## SnGe2Te3 (Cm)
r2SCAN results
unit cell volume: 359.8 Å³
number of formula units Z: 2

## LiRhIn2 (Fm-3m)
HSE06 results
cell volume: 268.5 Å³
number of atoms in the cell: 16

## MnCoZn2 (I4/mmm)
r2SCAN results
unit cell volume (8 atoms): 102.1 Å³
volume per atom: 12.76 Å³

## Ca2Pt3Si (R-3m)
HSE06 results
unit-cell volume (hexagonal axes, 18 atoms): 323.5 Å³

## As3Se2SCl3 (R3)
PBEsol+D3 results
unit-cell volume (hexagonal axes, Z = 3): 599.6 Å³

## NdCoSi3 (I4mm)
HSE06 results
unit cell volume: 159.1 Å³
number of formula units Z: 2
volume per atom: 15.91 Å³

## Ba2Y3Sn4 (P21/c)
r2SCAN results
volume of the conventional unit cell: 588.8 Å³
number of formula units Z: 2

## Pt3Al (Pm-3m)
r2SCAN+rVV10 results
conventional cell volume: 58.28 Å³
number of formula units Z: 1

## Cs2RuF6 (P-3m1)
LDA results
cell volume V: 144.4 Å³
number of atoms in the cell: 9

## Pt3Ag (Pmm2)
HISS results
unit-cell volume (4 atoms): 62.21 Å³

## LiBiO3 (R-3c)
MACE-MPA-0 (machine-learned potential) results
unit cell volume (hexagonal axes, 30 atoms): 374.8 Å³

## In4GeO8 (C2/m)
revPBE+D3 results
unit cell volume (26 atoms): 355.9 Å³

## FeCoP (P4/nmm)
r2SCAN results
unit cell volume: 67.20 Å³
number of formula units Z: 2

## InScZnO4 (R3m)
SevenNet-l3i5 (machine-learned potential) results
unit-cell volume (hexagonal axes, 21 atoms): 274.9 Å³
volume per atom: 13.09 Å³

## LiMnPO4 (I-4)
PET-OMat-S (machine-learned potential) results
volume of the unit cell: 182.2 Å³
number of formula units Z: 2

## Rb2CdF2Cl2 (P4/mmm)
r2SCAN+D3(BJ) results
unit cell volume: 184.5 Å³
number of atoms in the cell: 7

## Ba6Mg2MnSnMo2O18 (Immm)
r2SCAN results
volume of the conventional unit cell: 794.4 Å³
number of atoms in the cell: 60

## SrCa2Zn2 (Cmmm)
r2SCAN results
conventional cell volume: 317.9 Å³
number of formula units Z: 2

## Ni4GeSi3 (Pmn21)
SevenNet-l3i5 (machine-learned potential) results
unit cell volume: 200.1 Å³
number of atoms in the cell: 16

## CuAlI2Cl4 (I-42m)
r2SCAN+rVV10 results
unit-cell volume: 515.7 Å³
number of formula units Z: 2

## CoMn(PO4)2 (P21/m)
r2SCAN+U results
volume of the conventional unit cell: 267.8 Å³
number of formula units Z: 2

## cubic BaCl2
CHGNet 0.3.0+D3(BJ) (machine-learned potential) results
unit cell volume: 389.2 Å³
number of formula units Z: 4

## Ti2Ag (I4/mmm)
r2SCAN results
unit cell volume (Z = 2): 102.5 Å³
volume per atom: 17.08 Å³

## Rb2SrSe2O8 (R-3m)
r2SCAN results
cell volume (hexagonal axes, Z = 3): 633.6 Å³

## KAs2 (Fd-3m)
LAK results
cell volume (24 atoms): 589.3 Å³

## TaNb3B3C (Cm)
r2SCAN results
cell volume (16 atoms): 178.1 Å³
volume per atom: 11.13 Å³

## cubic TiAl3
MACE-MPA-0 (machine-learned potential) results
volume of the conventional unit cell: 62.11 Å³
number of formula units Z: 1
volume per atom: 15.53 Å³

## CaTh4As5 (Immm)
r2SCAN results
unit cell volume: 543.4 Å³
number of formula units Z: 2

## YScIn2N4 (R-3m)
MACE-MPA-0 (machine-learned potential) results
unit cell volume (hexagonal axes): 313.5 Å³
number of formula units Z: 3
volume per atom: 13.06 Å³

## Y3Ag4InS8 (C2/m)
MACE-MPA-0 (machine-learned potential) results
cell volume V: 861.5 Å³
number of formula units Z: 2

## K3TaO8 (I-42m)
MACE-MPA-0 (machine-learned potential) results
unit cell volume: 395.8 Å³
number of atoms in the cell: 24

## La2CrO6 (I-42m)
MACE-MPA-0 (machine-learned potential) results
conventional cell volume: 292.0 Å³
number of formula units Z: 2
volume per atom: 16.22 Å³